Calculated properties

Q: What does r²SCAN+rVV10 give for CuGeO3 [C2/m, No. 12]?
A: The phonon entropy Sph(50 K) is 6.0 J/(mol K), the phonon entropy Sph(100 K) is 23.0 J/(mol K), the phonon entropy Sph(200 K) is 60.0 J/(mol K), the phonon entropy Sph(298 K) is 92.5 J/(mol K), the phonon entropy Sph(600 K) is 165.0 J/(mol K) and the phonon entropy Sph(1000 K) is 225.0 J/(mol K).

Task: estimate the r2SCAN result for Fe2Co3Ge [P-3m1].
Answer: phonon entropy Sph(50 K) 5.4 J/(mol K), phonon entropy Sph(100 K) 34.8 J/(mol K), phonon entropy Sph(200 K) 103.2 J/(mol K), phonon entropy Sph(298 K) 155.4 J/(mol K), phonon entropy Sph(600 K) 254.4 J/(mol K) and phonon entropy Sph(1000 K) 330.0 J/(mol K)

Q: What does r²SCAN+rVV10 give for ScOBr [Pmmn, No. 59]?
A: The phonon entropy Sph(50 K) is 10.2 J/(mol K), the phonon entropy Sph(100 K) is 26.4 J/(mol K), the phonon entropy Sph(200 K) is 56.1 J/(mol K), the phonon entropy Sph(298 K) is 79.2 J/(mol K), the phonon entropy Sph(600 K) is 126.6 J/(mol K) and the phonon entropy Sph(1000 K) is 163.5 J/(mol K).

Q: What does r²SCAN+rVV10 give for Ca4Te2SeS [P2/m]?
A: The phonon entropy Sph(50 K) is 29.6 J/(mol K), the phonon entropy Sph(100 K) is 99.2 J/(mol K), the phonon entropy Sph(200 K) is 211.2 J/(mol K), the phonon entropy Sph(298 K) is 284.8 J/(mol K), the phonon entropy Sph(600 K) is 420.8 J/(mol K) and the phonon entropy Sph(1000 K) is 522.4 J/(mol K).